r2SCAN+D4, with independent particles predicts that gray As [R-3m, #166] (gap: HSE06) has a thickness for OD 3 at 193 nm of 42 nm, a real part of the film's complex refractive index at 193 nm of 0.91 and a 193 nm k value of the film of 2.68.